formula, symmetry, theory, remark, ΔH_f [eV per atom]
Hg6Se4TeS, No. 8, DFT-HSE06, doubtful: it includes the strain energy of another functional's geometry, -0.29
V2SiSe4, Pnma, DFT-r2SCAN, -, -0.84
LaYAu2Ge2, No. 44, DFT-r2SCAN, -, -0.93
CrC16S7F48, P1, r2SCAN+rVV10, -, -1.20
Hf2ZrAuN, No. 123, DFT-r2SCAN, -, -1.03
Cs2KSnBr6, I4/m, r2SCAN+rVV10, -, -1.53
Heusler Pd2HfIn, -, "PET-OMATPES (a learned potential that was trained on r2SCAN), at its own relaxed structure and not DFT's", -, -0.74
ordered Ti2IrSi1.5Ge0.5, No. 74, DFT-HSE06, doubtful: it includes the strain energy of another functional's geometry, -0.96
SrMgAu2Al, No. 119, DFT-r2SCAN, -, -0.68
Pd8Au2Ge, No. 123, DFT-r2SCAN, -, -0.19
Co3Pt4Cu, No. 123, DFT-r2SCAN, -, -0.15
Cu10MgO2(PO4)6, No. 2, r2SCAN+U, -, -1.77